Simulation summary

BaNi5Ge2 (space group Immm, No. 71); r2SCAN; atomic volume 15.4 Å³/atom